orthorhombic Fe3Zn10 intermetallic [Fmm2]; r2SCAN; plasma energy: 4.02 eV; rms Fermi velocity ⟨v_F²⟩^(1/2): 5.08 ×10⁵ m/s; λ × ρ0: 23.3 ×10⁻¹⁶ Ω m²; ħω_p,min: 3.98 eV; ωp,max: 4.09 eV; ρ0λ along the best axis: 21.4 ×10⁻¹⁶ Ω m²
monoclinic YScCr2Si2C [Cm]; r2SCAN; plasma energy: 1.90 eV; rms Fermi velocity ⟨v_F²⟩^(1/2): 2.44 ×10⁵ m/s; λ × ρ0: 35.1 ×10⁻¹⁶ Ω m²; ħω_p,min: 1.22 eV; ωp,max: 2.52 eV; ρ0λ along the best axis: 20.2 ×10⁻¹⁶ Ω m²
tetragonal barium tin antimonide (BaSnSb) [P4/nmm]; r²SCAN+rVV10; plasma energy: 3.60 eV; rms Fermi velocity ⟨v_F²⟩^(1/2): 6.57 ×10⁵ m/s; λ × ρ0: 28.2 ×10⁻¹⁶ Ω m²; ħω_p,min: 2.50 eV; ωp,max: 4.05 eV; ρ0λ along the best axis: 24.9 ×10⁻¹⁶ Ω m²
rhombohedral La4Zn3Sn intermetallic [R-3m]; r2SCAN; plasma energy: 2.94 eV; rms Fermi velocity ⟨v_F²⟩^(1/2): 2.82 ×10⁵ m/s; λ × ρ0: 19.5 ×10⁻¹⁶ Ω m²; ħω_p,min: 2.47 eV; ωp,max: 3.15 eV; ρ0λ along the best axis: 17.4 ×10⁻¹⁶ Ω m²
tetragonal Ni7GaSb2As2 [I4/mmm]; r2SCAN; plasma energy: 4.12 eV; rms Fermi velocity ⟨v_F²⟩^(1/2): 5.48 ×10⁵ m/s; λ × ρ0: 17.3 ×10⁻¹⁶ Ω m²; ħω_p,min: 1.85 eV; ωp,max: 4.87 eV; ρ0λ along the best axis: 12.7 ×10⁻¹⁶ Ω m²
cubic TiTaNbW intermetallic [F-43m]; r2SCAN; plasma energy: 5.29 eV; rms Fermi velocity ⟨v_F²⟩^(1/2): 4.11 ×10⁵ m/s; λ × ρ0: 7.97 ×10⁻¹⁶ Ω m²
tetragonal FeNiIr2 intermetallic [I-4m2]; r2SCAN; plasma energy: 3.97 eV; rms Fermi velocity ⟨v_F²⟩^(1/2): 3.27 ×10⁵ m/s; λ × ρ0: 11.8 ×10⁻¹⁶ Ω m²; ħω_p,min: 3.73 eV; ωp,max: 4.09 eV; ρ0λ along the best axis: 11.7 ×10⁻¹⁶ Ω m²
orthorhombic ZrVRu intermetallic [Imma]; r2SCAN; plasma energy: 3.97 eV; rms Fermi velocity ⟨v_F²⟩^(1/2): 3.62 ×10⁵ m/s; λ × ρ0: 11.6 ×10⁻¹⁶ Ω m²; ħω_p,min: 3.72 eV; ωp,max: 4.34 eV; ρ0λ along the best axis: 10.1 ×10⁻¹⁶ Ω m²
tetragonal LaScSn intermetallic [P4/nmm]; r2SCAN; plasma energy: 2.01 eV; rms Fermi velocity ⟨v_F²⟩^(1/2): 2.75 ×10⁵ m/s; λ × ρ0: 36.2 ×10⁻¹⁶ Ω m²; ħω_p,min: 1.73 eV; ωp,max: 2.13 eV; ρ0λ along the best axis: 32.7 ×10⁻¹⁶ Ω m²
tetragonal TiTaPdCu intermetallic [P4mm]; r2SCAN; plasma energy: 4.29 eV; rms Fermi velocity ⟨v_F²⟩^(1/2): 4.49 ×10⁵ m/s; λ × ρ0: 12.4 ×10⁻¹⁶ Ω m²; ħω_p,min: 3.29 eV; ωp,max: 4.71 eV; ρ0λ along the best axis: 10.3 ×10⁻¹⁶ Ω m²
monoclinic La3IrAu2 intermetallic [C2/m]; r2SCAN; plasma energy: 3.35 eV; rms Fermi velocity ⟨v_F²⟩^(1/2): 4.83 ×10⁵ m/s; λ × ρ0: 22.3 ×10⁻¹⁶ Ω m²; ħω_p,min: 3.28 eV; ωp,max: 3.43 eV; ρ0λ along the best axis: 20.6 ×10⁻¹⁶ Ω m²
Zr4SnC2S [P-6m2]; r2SCAN; plasma energy: 3.52 eV; rms Fermi velocity ⟨v_F²⟩^(1/2): 4.52 ×10⁵ m/s; λ × ρ0: 19.4 ×10⁻¹⁶ Ω m²; ħω_p,min: 2.13 eV; ωp,max: 4.04 eV; ρ0λ along the best axis: 15.1 ×10⁻¹⁶ Ω m²